Calculations on the Ru-Rh compound Ru5Rh (Cm, no. 8) with r2SCAN yield a plasma frequency of 7.16 eV, an RMS Fermi velocity of 5.67 ×10⁵ m/s, a ρλ of 5.75 ×10⁻¹⁶ Ω m², a lowest free-carrier plasma energy of 6.29 eV, a maximum Drude plasma frequency of 7.76 eV and a product of bulk resistivity and mean free path (ρ_0λ) along the optimal axis of 5.10 ×10⁻¹⁶ Ω m².
Calculations on Ta6NbAl (Pm-3) with r2SCAN yield a plasma frequency of 3.02 eV, an RMS Fermi velocity of 2.90 ×10⁵ m/s and a ρλ of 16.9 ×10⁻¹⁶ Ω m².
With r2SCAN, we obtain for La2Cu3Ge (lanthanum copper germanide) (Fmmm, no. 69) a plasma frequency of 2.84 eV, an RMS Fermi velocity of 3.31 ×10⁵ m/s, a ρλ of 22.7 ×10⁻¹⁶ Ω m², a lowest free-carrier plasma energy of 2.43 eV, a maximum Drude plasma frequency of 3.30 eV and a product of bulk resistivity and mean free path (ρ_0λ) along the optimal axis of 18.6 ×10⁻¹⁶ Ω m².
With r2SCAN, we obtain for MgMnPdPt (I-4m2) a plasma frequency of 3.79 eV, an RMS Fermi velocity of 6.17 ×10⁵ m/s, a ρλ of 22.3 ×10⁻¹⁶ Ω m², a lowest free-carrier plasma energy of 3.60 eV, a maximum Drude plasma frequency of 4.13 eV and a product of bulk resistivity and mean free path (ρ_0λ) along the optimal axis of 18.7 ×10⁻¹⁶ Ω m².
Calculations on Y2CoNiC (yttrium cobalt nickel carbide) (P4/mmm, no. 123) with r2SCAN yield a plasma frequency of 3.31 eV, an RMS Fermi velocity of 4.39 ×10⁵ m/s, a ρλ of 20.3 ×10⁻¹⁶ Ω m², a lowest free-carrier plasma energy of 3.21 eV, a maximum Drude plasma frequency of 3.49 eV and a product of bulk resistivity and mean free path (ρ_0λ) along the optimal axis of 20.0 ×10⁻¹⁶ Ω m².
With r2SCAN, we obtain for the La-Y-Sc compound La4Y5Sc2 (C2/m, no. 12) a plasma frequency of 1.86 eV, an RMS Fermi velocity of 1.75 ×10⁵ m/s, a ρλ of 26.9 ×10⁻¹⁶ Ω m², a lowest free-carrier plasma energy of 1.52 eV, a maximum Drude plasma frequency of 2.34 eV and a product of bulk resistivity and mean free path (ρ_0λ) along the optimal axis of 17.6 ×10⁻¹⁶ Ω m².
With r2SCAN, we obtain for CaZrZn17 (R3m) a plasma frequency of 3.76 eV, an RMS Fermi velocity of 6.09 ×10⁵ m/s, a ρλ of 22.3 ×10⁻¹⁶ Ω m², a lowest free-carrier plasma energy of 3.75 eV, a maximum Drude plasma frequency of 3.80 eV and a product of bulk resistivity and mean free path (ρ_0λ) along the optimal axis of 22.1 ×10⁻¹⁶ Ω m².
With r2SCAN+rVV10, we obtain for LaInAs (lanthanum indium arsenide) (P4/nmm, no. 129) a plasma frequency of 4.64 eV, an RMS Fermi velocity of 8.76 ×10⁵ m/s, a ρλ of 22.5 ×10⁻¹⁶ Ω m², a lowest free-carrier plasma energy of 2.18 eV, a maximum Drude plasma frequency of 5.47 eV and a product of bulk resistivity and mean free path (ρ_0λ) along the optimal axis of 16.8 ×10⁻¹⁶ Ω m².